| Crystal | Space group | System | Functional | Remark | Result |
|---|---|---|---|---|---|
| Pd3Pt2In | P21/m | - | r2SCAN | - | interband part of Im ε(ω) at a photon energy of 0.5 eV 117; interband part of Im ε(ω) at a photon energy of 0.75 eV 67; interband part of Im ε(ω) at a photon energy of 1 eV 43; interband part of Im ε(ω) at a photon energy of 1.25 eV 34; interband part of Im ε(ω) at a photon energy of 1.5 eV 28; interband part of Im ε(ω) at a photon energy of 2 eV 19 |
| trigonal Sr$_3$Mg$_2$Cu$_2$As$_4$ | P-3m1, no. 164 | H in an interstitial position (H$_{i}$), at the allowed chemical potentials that minimize its formation energy | r2SCAN with HSE06 band edges | - | defect formation energy of the +1 charge state for E$_F$ at the valence band edge 1.52 eV; defect formation energy of the 0 charge state for E$_F$ at the valence band edge 1.21 eV; defect formation energy of the -1 charge state for E$_F$ at the valence band edge 1.22 eV |
| tetragonal BaAg$_2$O$_2$ | I4$_1$/amd, no. 141 | Ag-on-Ba antisite defect (Ag$_{Ba}$) | r2SCAN with HSE06 band edges | further charges may be stable | zero-phonon line for hole capture in charge state -3 2.80 eV; Franck-Condon shift d$_{FC}$ for capture of a hole by a center of charge -3 0.58 eV; mean energy of the phonons coupled to hole capture by a centre of charge -3 29 meV; lower bound on the Huang–Rhys factor S for hole capture in charge state -3 20.4; classical barrier height E$_b$ for nonradiative h⁺ capture at q = -3 2.12 eV; emission maximum assuming radiative hole capture by a center of charge -3 2.22 eV |
| α-ZnAl$_2$S$_4$ | - | S vacancy (V$_{S}$), at the allowed chemical potentials that minimize its formation energy | r2SCAN with HSE06 band edges | further charges may be stable | defect formation energy of the +2 charge state for E$_F$ at the valence band edge -2.43 eV; defect formation energy of the +1 charge state for E$_F$ at the valence band edge -0.09 eV; defect formation energy of the 0 charge state for E$_F$ at the valence band edge 1.88 eV |
| monoclinic ordered CaAl$_{1.5}$In$_{0.5}$O$_4$ | Pm, no. 6 | - | PBEsol | - | isotropic aggregate V$_S$ 4.124 km/s; Debye temperature from elastic constants 611.6 K |
| Ti5SnN | Immm | - | r2SCAN | - | bulk modulus B 138 GPa |
| orthorhombic La$_2$Rh$_3$ | Cmce, no. 64 | - | r2SCAN | - | interband part of Im ε(ω) at a photon energy of 3 eV 20; interband part of Im ε(ω) at a photon energy of 5 eV 8.4 |
| YDyO$_3$ | Ia-3, no. 206 | disordered solid solution | r2SCAN | - | formation enthalpy -3.89 eV/atom |